1. NbGe2 (I4/mmm), in the VGe2 lattice: DFT-r2SCAN DOS within ~0.2 eV of E_F 0.264 states/eV per atom, average Fermi velocity 7.725 10⁵ m/s
2. RuNiSi (P4/nmm): TPSS DOS within ~0.2 eV of E_F 0.991 states/eV per atom, electron spin polarization in an energy window around E_F -23.61 %, largest local spin magnetic moment μ_spin 0.792 μ_B
3. HfTiAu2 (C2/m), uniaxially strained by +2.4% along [100]: HISS DOS within ~0.2 eV of E_F 0.283 states/eV per atom, electron spin polarization in an energy window around E_F -5.32 %, largest local spin magnetic moment μ_spin 1.380 μ_B
4. Rh5Zn (P4/mmm): rVV10 DOS within ~0.2 eV of E_F 1.388 states/eV per atom
5. HfCoGe2 (P4/nmm), +4.5% biaxial strain in the (110) plane, other dimensions held: DFT-PBEsol DOS within ~0.2 eV of E_F 0.597 states/eV per atom, energy difference ΔE with respect to the unstrained lattice 59.88 meV atom⁻¹, avg. in-plane stress (+ = tension) 12.37 GPa
6. PdInO2 (R-3m): DFT-r2SCAN DOS within ~0.2 eV of E_F 0.133 states/eV per atom, direction-averaged ω_p 3.433 eV, in-plane Drude plasma frequency 4.164 eV, c-axis Drude plasma frequency 0.821 eV, direction-averaged resistivity scaling figure of merit (ρ_0λ) 28.33 10⁻¹⁶ Ω m², product of resistivity and electron mean free path in the ab plane 19.26 10⁻¹⁶ Ω m²
7. CdSb2 (I4122): LDA (VWN) DOS within ~0.2 eV of E_F 0.169 states/eV per atom
8. La2Ni4ZnGa3 (P-4m2), -1.2% uniaxial strain along [110]: DFT-r2SCAN DOS within ~0.2 eV of E_F 0.769 states/eV per atom, uniaxial stress (tension positive) 0.059 GPa
9. CeCuOS (P4/nmm): DFT-r2SCAN DOS within ~0.2 eV of E_F 0.533 states/eV per atom, electron spin polarization in an energy window around E_F 99.94 %, largest local spin magnetic moment μ_spin 0.895 μ_B
10. Sc4Bi3Se (Cmmm), pressure: 1.5 GPa: DFT-PBEsol DOS within ~0.2 eV of E_F 0.390 states/eV per atom
11. Sc3Sb2Se (Immm), -1.2% uniaxial strain along [100]: WC DOS within ~0.2 eV of E_F 0.388 states/eV per atom
12. PdCu (R-3m): HISS DOS within ~0.2 eV of E_F 0.290 states/eV per atom, average Fermi velocity 9.114 10⁵ m/s
13. La2NiO4 (I4/mmm), +5.4% shear strain between [100] and [001]: vdW-DF-cx (remark: not the ground state) DOS within ~0.2 eV of E_F 0.238 states/eV per atom, electron spin polarization in an energy window around E_F -19.71 %, largest local spin magnetic moment μ_spin 0.657 μ_B; vs measured: unstrained La2NiO4 (phase not stated): ordered moment 1.68 μB (for Ni, neutron diffraction)
14. Co5Ga4Al (P4/mmm), uniaxially strained by -0.75% along [110]: DFT (LDA) (remark: doubtful: the average over energy may be far from the value at the Fermi level itself, and can even change the other way) DOS within ~0.2 eV of E_F 0.640 states/eV per atom
15. Sc2Zr3C4 (C2/m): vdW-DF3-opt2 DOS within ~0.2 eV of E_F 0.444 states/eV per atom
16. Ta3Zr2Fe2 (C2/m): SCAN+rVV10 DOS within ~0.2 eV of E_F 0.831 states/eV per atom